At the r2SCAN meta-GGA level, La4Zr3O12 [P-1] shows a bulk modulus of 154 GPa.